Calculated properties

Calculations on Cs$_{6}$OCl$_{4}$ in No. 167 with r2SCAN+rVV10 yield a compression modulus of 16 GPa.
With r2SCAN, we obtain for intermetallic MgHf$_{3}$Mn$_{2}$ in No. 123 a CIE L* of 79, an a* (CIELAB colour) of 2, a b* of 2 and a CIELAB chroma C* of 3.
Calculations on interstitial H in BiMg$_{2}$O$_{2}$(PO$_{4}$) in No. 62 with DD-RSH-CAM yield a (+1/-1) charge transition level above the VBM of 4.91 eV and a (+1/-1) charge transition level below the CBM of 1.65 eV.
With r2SCAN, we obtain for the radium americium tantalum oxide Ra$_{3}$AmTa$_{2}$O$_{9}$ in No. 164 a μ_0M_s of 0.34 T and a degree of spin polarisation at the Fermi energy of 100 %.